According to r²SCAN, ThCoP in Pnma has a unit cell volume of 218.5 Å³, a number of atoms in the cell of 12 and a volume per atom of 18.21 Å³. At the GGA-PBE level, BaLaDyMgS₅ in Cmc2₁ shows a unit cell volume of 884.2 Å³ and a number of formula units Z of 4. According to r²SCAN+rVV10, Pt₃S₄ in R-3m has a conventional cell volume (hexagonal axes) of 373.4 Å³, a number of formula units Z of 3 and a volume per atom of 17.78 Å³. According to GGA-PBEsol, FePt₂Ni₆ in C2/m has a unit cell volume (Z = 2) of 209.6 Å³. According to HSE06, RbCdInI₄Br₂ in C2 has a unit-cell volume of 779.2 Å³, a number of atoms in the cell of 18 and a volume per atom of 43.29 Å³. According to WC, PdAuAgIn in P4₂/mmc has a unit cell volume of 136.3 Å³, a number of formula units Z of 2 and a volume per atom of 17.03 Å³. According to r²SCAN, Be₃HgS₄ in P-43m has a volume of the conventional unit cell of 136.5 Å³ and a number of atoms in the cell of 8. According to r²SCAN+rVV10, SrUZrS₆ in P-31c has a unit cell volume of 475.2 Å³ and a number of atoms in the cell of 18. According to PBE+D3(BJ), Hf₂Sn₂S₃Se₅ in Cm has a volume of the unit cell of 578.9 Å³, a number of atoms in the cell of 24 and a volume per atom of 24.12 Å³. At the r²SCAN level, Zr₃Fe₂In₃ in P-62m shows a unit cell volume (8 atoms) of 156.6 Å³. According to SCAN, CsOH in Cmc2₁ has a conventional cell volume of 218.4 Å³, a number of atoms in the cell of 12 and a volume per atom of 18.20 Å³. At the r²SCAN level, NaLiGa2S4 in I-4 shows a cell volume V of 346.2 Å³, a number of formula units Z of 2 and a volume per atom of 21.64 Å³.